Simulation summary

Calculations on ordered K0.5Li0.5TaO3 (space group R3, no. 146) with DFT-r2SCAN yield a volume of the unit cell (hexagonal axes) of 371.1 Å³, a number of atoms in the cell of 30 and a volume per atom of 12.37 Å³.